Formula & Space group & System & Method & Result \\
\hline
InCuBi2O2S2 & P-4m2 & - & rev-vdW-DF2 & formation energy from the elements -0.66 eV/atom \\
GaTaOBr$_4$ & #5 & - & r²SCAN+rVV10 & effective hole mass for density of states calculations 1.0 mₑ; effective DOS N$_v$ (T = 300 K) 2.6e+19 cm⁻³; energy offset between the first and second valence bands 0.90 eV \\
Pd$_2$TeSe$_2$S(100) & #4 & 18.3-Å-thick slab & rev-vdW-DF2 & electronic density of states near the Fermi level (within about 0.2 eV) 0.381 states/eV per atom \\
Mg$_2$Zn$_3$Al$_2$(100) & #12 & 9.1-Å-thick slab & PBEsol & WF 3.89 eV \\